Cs2CoSe2 in Ibam; r²SCAN+rVV10; electron DOS effective mass 6.8 m₀; 300 K effective density of conduction-band states NC 4.4e+20 cm^-3; separation between the lowest conduction band and the next one of the same spin 0.00 eV; effective mass (holes) 4.2 m₀; hole density-of-states effective mass 8.8 m₀; effective density of states in the valence band at room temperature 6.6e+20 cm^-3
CaSc2S4 in #62, n-type carriers; r²SCAN + spin-orbit coupling; Seebeck coefficient S at room temperature and doping concentration 1e+18 cm⁻³ -469 uV/K; Seebeck coefficient S at room temperature and doping concentration 1e+19 cm⁻³ -274 uV/K; Seebeck coefficient S at room temperature and doping concentration 1e+20 cm⁻³ -107 uV/K; Seebeck coefficient S at room temperature and doping concentration 1e+21 cm⁻³ -41 uV/K
PdPtSb2 in #164; r2SCAN; real relative permittivity (n² − k²) at 633 nm -14; ε2 at 633 nm 19
YAg4Al in F-43m; SevenNet-l3i5 (machine-learned potential); V/N 20.4 A^3/atom